BaMnAs (P4/nmm) | BEEF-vdW (remark: other calculations of this phase find no net moment) | total magnetic moment per formula unit: 1.92 μB
Dy2ThGa4 (Immm) | DFT-r2SCAN (remark: 4f moments left out; the magnetic order is undecided) | total magnetic moment per formula unit: 0.30 μB
BaPt2As2 (I4/mmm) | DFT-r2SCAN | total magnetic moment per formula unit: 0.00 μB
V2CrCo6Al3 (Immm) | DFT-PBEsol (remark: another spin order may be lower) | total magnetic moment per formula unit: 6.99 μB
Lu3ScO6 (R-3) | DFT-r2SCAN | total magnetic moment per formula unit: 0.00 μB
LiZnAlF6 (P-42_1m) | DFT-r2SCAN | total magnetic moment per formula unit: 0.00 μB
Sr2ZrMnO6 (Fm-3m) | TASK (remark: not the ground state) | total magnetic moment per formula unit: 3.0 μB
Y4AgHg3 (I4/mmm) | r²SCAN+rVV10 | total magnetic moment per formula unit: 0.00 μB
Li2CoCrS4 (C2/m) | DFT-r2SCAN | total magnetic moment per formula unit: 0.00 μB
CsBaCl3 (Imma) | r²SCAN+rVV10 | total magnetic moment per formula unit: 0.00 μB
NaHf2N3 (P-3m1) | DFT-r2SCAN | total magnetic moment per formula unit: 0.00 μB
Ca3Ac2Sb3O14 (C2/m) | DFT-r2SCAN | total magnetic moment per formula unit: 1.00 μB
Na2PdSe2 (Cmc21) | r²SCANh | total magnetic moment per formula unit: 0.00 μB
TaNb2Te6 (C2/m) | r²SCAN+rVV10 | total magnetic moment per formula unit: 0.00 μB
RuIr2Co2 (P-3m1) | DFT-r2SCAN (remark: other calculations of this phase find no net moment) | total magnetic moment per formula unit: 3.82 μB
VNbSe4 (P-6m2) | DFT (LDA) | total magnetic moment per formula unit: 0.69 μB
Ni4Pd5Cu (P4/mmm) | DFT (LDA) (remark: the magnetic order is undecided) | total magnetic moment per formula unit: 3.6 μB
Cu2MoO5 (P2_1/c) | r²SCAN+U | total magnetic moment per formula unit: 0.00 μB
Al2TiTe5 (P3m1) | r²SCAN+rVV10 | total magnetic moment per formula unit: 0.00 μB
effenbergerite (Han blue) | DFT-r2SCAN | total magnetic moment per formula unit: 1.00 μB
Y2HfN2 (Immm) | DFT-r2SCAN | total magnetic moment per formula unit: 0.00 μB
Ba4Ti11O26 (P1) | r²SCAN+rVV10 | total magnetic moment per formula unit: 0.00 μB
EuOH (R-3m) | DFT-HSE06 (remark: another spin order may be lower) | total magnetic moment per formula unit: 6.0 μB
MgFePd4Ga2 (P4/mmm) | DFT-r2SCAN | total magnetic moment per formula unit: 0.00 μB